Computed values

formula, symmetry, case, method, result
Ca3Ag2Ge, P-3m1, -, r2SCAN, plasma frequency 3.38 eV; rms Fermi velocity 5.74 ×10⁵ m/s; resistivity times mean free path 27.0 ×10⁻¹⁶ Ω m²; lowest plasma frequency 3.23 eV; highest plasma frequency 3.45 eV; resistivity times mean free path along best axis 25.6 ×10⁻¹⁶ Ω m²
Cd6S5Te, R3, -, r2SCAN, hole mass (harmonic mean over directions) 0.409 m_e
LaYIn, P63/mmc, -, r2SCAN, net magnetic moment 0.33 μB/atom
YbBeH4, C2/c, -, HSE06, computed least direct gap 1.29 eV; computed band gap with spin-orbit coupling 0.77 eV; computed least direct gap with spin-orbit coupling 0.89 eV
CaBi2HfO6, R3, small electron polaron, r2SCAN, trapping energy 0.97 eV; level below conduction band 2.62 eV; distortion energy 1.65 eV
MgNb2S4, Imm2, at 4 GPa, SG4, bulk modulus 113 GPa
CsTbSiS4, P212121, at 600 K, r2SCAN+rVV10, cubic forces at classical thermal displacements percent of harmonic 24; four phonon percent of heat carrying phonons scattering 17; tunnelling percent of conductivity 25
ordered CuGaTe1.5S0.5, Fmm2, -, "r2SCAN with independent particles and HSE06's gap, at long wavelengths", long-wave birefringence by independent particles 0.181; long-wave refractive index by independent particles 3.16